Simulation summary

formula  symmetry  method  L* value  a* (CIELAB colour)  CIELAB b*  CIELAB chroma C*
niobium diselenide  R-3m  r2SCAN+rVV10  60  10  10  14
Y₄Ir₇Sn₆  Im-3m  DFT (r2SCAN)  78  0.00  3  3
LaY2Te3  Immm  r2SCAN+rVV10  55  16  22  27
Sc2ZrInN  P4/mmm  DFT (r2SCAN)  78  0.00  -1  1
ZrIr₂In₇  I4/mmm  DFT (r2SCAN)  77  -2  2  3
SrAu₂Ga₂Sn  P-3m1  DFT (r2SCAN)  89  1  5  5
Li₁₃Cd₃  Amm2  DFT (r2SCAN)  90  2  5  6
ScFe₂RuC  P4/mmm  DFT (r2SCAN)  75  4  6  7
La₂Mg₁₆Al  R3m  DFT (r2SCAN)  88  2  2  3
LaAgAl  C2/m  DFT (r2SCAN)  80  -3  4  5
NbAl₂  Cmmm  DFT (r2SCAN)  73  3  -1  3
Ag₅Zn₃  P4/mmm  DFT (r2SCAN)  92  3  17  17
SrIrGaSn  R3m  DFT (r2SCAN)  78  2  8  8
ScTi₂Nb  P4/mmm  DFT (r2SCAN)  77  -1  1  2
La₂Pd₄Ga₅  Fmmm  DFT (r2SCAN)  77  0.00  7  7
HfRhPdGa  I-4m2  DFT (r2SCAN)  78  -4  2  4